Computed values

We ran r²SCAN+rVV10 on monoclinic AgAuTeSe3 in #11 and found that its threshold photon energy ħω_ib for interband absorption is 0.67 eV, its αs (opaque sample) is 54 %, its VLT (10 nm film) is 28 %, its bandwidth of hyperbolic dispersion is 0.00 eV and its absorptive part ε2 of the interband dielectric function averaged from 800 to 2500 nm is 9.6.
When the 119Sn Mössbauer spectrum of Ag5Zn2Sn in I4/mmm is calculated with DFT (r2SCAN), the Sn isomer shift δ (vs. CaSnO3 or SnO2) is 1.94 mm/s, the tin quadrupole splitting Δ is 0.18 mm/s, the principal EFG component Vzz at the Sn site is -2.17 ×10²¹ V/m² and the (Vxx − Vyy)/Vzz at the Sn site is 0.00.
When tetragonal Li2ZnAt4 in #121 is calculated with r²SCAN+rVV10, the volume is 37 Å³ per atom.
When tetragonal PrTbO2Br2 in #99 is calculated with r²SCAN+rVV10 (remark: 4f levels left out), the energy above the convex hull is 17 meV/atom and the crystal density is 6.64 g/cm3.
When monoclinic K2B2S7 in #15 (temperature: 300 K) is calculated with DFT (r2SCAN), the median mean free path Λ of thermal energy carriers is 14 nm, the median group velocity of heat-carrying phonons is 2.2 km s⁻¹ and the median phonon scattering time for heat-carrying modes is 6.1 ps.
When monoclinic Na2InAcF8 in #10 is calculated with DFT (r2SCAN), the c-axis hole effective mass is 2.1 m_0.
We ran DFT (r2SCAN) on rhombohedral Sc8SbAs3Te4 in #166 and found that its Re(ε) at 633 nm is 6.7 and its ε″(633 nm) is 8.4.
When monoclinic GaB in #12 is calculated with DFT (r2SCAN), the crystal density is 4.75 g/cm3, the formation energy with respect to competing phases is 163 meV/atom, the crystal binding energy relative to isolated atoms is 4.35 eV per atom and the DOS at the Fermi level is 0.18 per eV per atom.
When F_S in orthorhombic AgGaS2 in #33 (4a site at (0.1, 0.14, 0.61)) is calculated with r²SCAN with HSE06 band edges, the E(+1/-1) - E_VBM is 1.87 eV and the E_CBM - E(+1/-1) is 0.52 eV.
We ran DFT (r2SCAN) on a (010)-oriented monoclinic CsHSO4 surface (H-terminated, with a half-occupied layer of O, O and CsS beneath, from the bulk band edges) and found that its surface ionization potential (IP) is 6.5 eV.
When hexagonal VCrIr6 in #187 is calculated with DFT (r2SCAN), the maximum spin moment within an atomic sphere is 1.94 μ_B.
We ran r²SCAN+rVV10 on Mg(0001) on TaO2(101), coincidence cell 2 and found that its work of separation per unit area is 1.28 J/m^2, its closest atomic contact across the interface is 2.04 Å and its contact potential difference V_CPD is 0.485 eV.
We ran r²SCAN+rVV10 on monoclinic LiCa2PuTe4 in #10 and found that its magnitude of the Pu spin magnetic moment with spin-orbit coupling is 4.77 μ_B.
When ScSb(100) on RbDyS2(0001) is calculated with r²SCAN+rVV10, the closest atomic contact across the interface is 3.79 Å and the potential step due to the interface dipole is 2.42 eV.
We ran DFT (r2SCAN) on trigonal NiIrF6 in #163 and found that its formation enthalpy is -1.9 eV per atom.
When orthorhombic Er2ZnGe3 in #62 is calculated with DFT (r2SCAN), the lowest mode Grüneisen parameter among Γ-point phonons above 50 cm⁻¹ is 1.11, the mode Grüneisen parameter of the highest-frequency zone-center phonon is 1.30, the slope of wavenumber versus pressure for the highest mode at the Brillouin zone centre is 3.92 cm⁻¹ per GPa, the highest zone-centre vibrational wavenumber excluding the longitudinal-optical (LO) shift is 249 cm⁻¹, the pressure derivative of the highest Raman-active phonon frequency is 3.92 cm⁻¹ per GPa and the bulk modulus under hydrostatic pressure is 83 GPa.
We ran DFT (r2SCAN) on the (30-32) surface of Ti2TaB6 in P6/mmm and found that its surface energy γ is 2.9 J/m^2.
When monoclinic ordered MgSnAs1.5P0.5 in #5 is calculated with DFT (r2SCAN), the shear modulus μ is 26 GPa and the Young's modulus of elasticity is 68 GPa.
We ran DFT (r2SCAN) on orthorhombic Ru3Pt5 in #65 and found that its volume is 15 Å³ per atom.
We ran DFT (r2SCAN) on tetragonal FeNiPtCu in #119 and found that its principal EFG component Vzz at the Cu site is -1.45 ×10²¹ V/m², its (Vxx − Vyy)/Vzz at the Cu site is 0.00, its absolute value of the nuclear quadrupole coupling constant of copper is 7.71 MHz and its position of the highest-frequency peak in the copper NQR spectrum is 3.85 MHz.
We ran r²SCAN+rVV10 on Zr3GeO8(001) on Si2N2O(110) and found that its work of separation per unit area is 2.69 J/m^2, its closest atomic contact across the interface is 1.66 Å and its potential step due to the interface dipole is -0.539 eV.
We ran DFT (r2SCAN) on orthorhombic CoPd2S4 in #74 and found that its principal EFG component Vzz at the Co site is -2.59 ×10²¹ V/m², its (Vxx − Vyy)/Vzz at the Co site is 0.59, its absolute value of the nuclear quadrupole coupling constant of cobalt is 26.3 MHz and its position of the highest-frequency peak in the cobalt NQR spectrum is 5.43 MHz.
We ran DFT (LDA) on a neutral Bi vacancy in CaRuBi2O8 in P2/m (24-atom cell) and found that its density of states N(E) averaged over approximately EF ± 0.4 eV is 0.351 states/eV per atom.
We ran DFT (r2SCAN) on tetragonal V2Ni9Ga in #123 and found that its net magnetization is 0.1 μB per atom.
We ran r²SCAN+rVV10 on Fr2SnBrCl5 in I4mm and found that its mh* (ab plane) is 3.4 m_0 and its c-axis hole effective mass is 1.6 m_0.
We ran DFT (r2SCAN) on monoclinic ordered CaSe0.2S0.8 in #12 (temperature: 300 K) and found that its median mean free path Λ of thermal energy carriers is 35 nm, its median group velocity of heat-carrying phonons is 3.0 km s⁻¹ and its median phonon scattering time for heat-carrying modes is 11 ps.
We ran r²SCAN+rVV10 on trigonal RbCu2RhCl8 in #147 and found that its mh* (ab plane) is 2.5 m_0 and its c-axis hole effective mass is 6.5 m_0.
We ran DFT (r2SCAN) on orthorhombic Ta4VRu3 in #47 and found that its orbital-resolved DOS at EF for Ta 5d (eV⁻¹ per Ta atom) is 0.41, its orbital-resolved DOS at EF for V 3d (eV⁻¹ per V atom) is 0.50 and its orbital-resolved DOS at EF for Ru 4d (eV⁻¹ per Ru atom) is 0.52.
When triclinic C20H16Cl2O4S2 in #2 is calculated with r²SCAN+rVV10, the absolute value of the nuclear quadrupole coupling constant of chlorine is 68.8 MHz and the position of the highest-frequency peak in the chlorine NQR spectrum is 34.5 MHz.
We ran DFT (r2SCAN) on rhombohedral Rb2NpW3O12 in #166 and found that its NN W–O separation is 1.89 Å, its NN Np–O separation is 2.21 Å and its NN Rb–O separation is 3.13 Å.
When Ca2Mg3Au2In in Cm is calculated with DFT (r2SCAN), the colour parameter L* is 82, the CIE 1976 a* coordinate is 0.00, the CIE b* is -3 and the C* value in CIELAB color space is 3.
When monoclinic Cu2SbAsS8 in #5 (in the Cu2SbPS8 lattice) is calculated with r²SCAN+D3(BJ), the mean distance to the closest neighbouring atom is 2.205 Å and the mean bond length between the As site and its 4 nearest neighbours is 2.162 Å.